According to BEEF-vdW, NbWSe3Te (P3m1, #156) has a lowest zone-center optical phonon frequency (negative if imaginary) of 11.90 cm^-1.

At the DFT-PBEsol level, ScGaAl2N4 (Pmm2, #25) (biaxially strained by -1% in the (001) plane) shows a lowest zone-center optical phonon frequency (negative if imaginary) of 143.0 cm^-1, an orientationally averaged electronic relative permittivity εr,∞ of 5.649 and a mean long-wavelength refractive index of 2.377.

According to DFT-r2SCAN, Al5C3N (P63mc, #186) (biaxially strained by +1% in the (0001) plane) has a lowest zone-center optical phonon frequency (negative if imaginary) of 84.40 cm^-1, an orientationally averaged electronic relative permittivity εr,∞ of 6.538 and a mean long-wavelength refractive index of 2.557.

At the DFT-HSE06 level, Ta2Si (ditantalum silicide) (I4/mcm, #140) shows a lowest zone-center optical phonon frequency (negative if imaginary) of 103.8 cm^-1.